First-principles data

Bi₂SbS₄Cl (space group C2/m, No. 12)
functional: r2SCAN+rVV10
effective electron mass in the b direction: 0.13 m0
effective mass of electrons at an angle of 4° to the crystallographic a axis: 0.15 m0
electron effective mass at 4° from the normal to the ab plane: 0.29 m0

alpha-strontium pyrophosphate
functional: DFT-r2SCAN
hole effective mass along b: 1.9 m0
hole effective mass along a: 2.4 m0